| Crystal | Symmetry | Theory | Remark | Result |
|---|---|---|---|---|
| In4AuPdSc6 | I4/mmm | HSE | - | cell volume (24 atoms) 511.9 Å³ |
| GeZr2O6 | Cm | SevenNet-l3i5 (machine-learned potential) | - | cell volume (18 atoms) 234.3 Å³ |
| Ga3SiCN3 | Pm | r²SCAN | - | unit cell volume (8 atoms) 88.48 Å³ |
| CsLaTe2 | R3m | vdW-DF3-opt1 | - | cell volume V (hexagonal axes) 503.7 Å³; number of atoms in the cell 12 |
| zinc-blende SiGe | F-43m | RPBE | - | volume of the unit cell 182.8 Å³; number of formula units Z 4 |
| CdPoO3 | P213 | r2SCAN+rVV10 | - | cell volume V (20 atoms) 303.4 Å³ |
| CuAs2O6 | C2/m | r²SCAN | - | volume of the conventional unit cell (18 atoms) 178.7 Å³ |
| YBi2S4I | C2/m | PET-MAD-S 1.6 (machine-learned potential) | doubtful: it relaxed to a cell whose proportions differ from the given one's by over 8% | conventional cell volume (Z = 2) 443.5 Å³; volume per atom 27.72 Å³ |